Simulation summary

We ran DFT-PBEsol on Ti4PdPt3Sn3Si in R3m and found that its unit cell volume (hexagonal axes, 36 atoms) is 670.7 Å³ and its volume per atom is 18.63 Å³.

We ran PET-OMAD-S+D3(BJ) (machine-learned potential) on As4Te5 in P21/m and found that its unit-cell volume is 488.5 Å³, its number of formula units Z is 2 and its volume per atom is 27.14 Å³.